First-principles data

Formula; Symmetry; Functional; Result
Cs2Yb2BiAs; P4mm, tetragonal; r²SCAN+rVV10; "mean Bader atomic volume of cesium 43.4 Å³; mean Bader atomic volume of ytterbium 21.0 Å³; mean Bader atomic volume of bismuth 58.1 Å³; mean Bader atomic volume of arsenic 49.2 Å³"
Mg4AgAu2; R-3m; DFT (r2SCAN); "wavelength of the reflectance dip 490 nm; reflectivity at the dip 61 %"